Calculated properties

LiNb5O8 (space group P21/c) by DFT-r2SCAN -> unit-cell volume 749.8 Å³, number of atoms in the cell 56, volume per atom 13.39 Å³